First-principles data

Q: What does r²SCAN give for Cu2 Ge1 O4 in I-42m, No. 121?
A: The conventional cell volume (14 atoms) is 168.3 Å³.

Q: What does r²SCAN give for breathing pyrochlore LiInCr4S8?
A: The unit cell volume (Z = 4) is 1057 Å³.